DFT results

[r2SCAN+rVV10 with HSE06 band edges] orthorhombic Sr₃In₂P₄ in Pnnm, Sn-for-In substitution (Sn_In), under the most favorable growth conditions for the defect (remark: further charges may be stable): formation energy with Fermi level in mid gap = 0.26 eV
[r2SCAN+SOC] hexagonal Cs₆CaS₄ in P6₃mc: valence spin splitting = 0.00 meV, conduction spin splitting = 0.00 meV
[r2SCAN+U] rhombohedral Ba₄PuRu₃O₁₂ in R3̄m: resistivity times mean free path along worst axis = 417 ×10⁻¹⁶ Ω m², spin polarisation of current = 100 %
[HSE06] Li2ZnW2O8 in P-1: calculated least direct gap = 4.99 eV, calculated band gap with spin-orbit coupling = 4.85 eV, calculated least direct gap with spin-orbit coupling = 4.97 eV
[PBEsol+DMFT] orthorhombic FeCo₂Pd₅ in Cmmm: calculated band gap = 0.00 eV
[HSE06] non-crystalline AlN, N-site vacancy (V_N) (remark: this method missed its lab check in oxides; a learned potential made the glass; only 3 of 6 sites gave a value; often inside a band): standard deviation over sites of the vertical level above valence band (charge 0 to -1) = 0.02 eV
[r²SCAN] orthorhombic SrZnSnSe₄ in Ama2 (remark: signs depend on the cell's orientation): second-harmonic coefficient (d32) = -29.2 pm/V, second-harmonic coefficient (d31) = 26.6 pm/V, second-harmonic coefficient (d33) = -4.01 pm/V
[PBEsol] tetragonal Y₂SiCrO₈ in I4̄, under 6 GPa: median energy of the optical transitions = 4.914 eV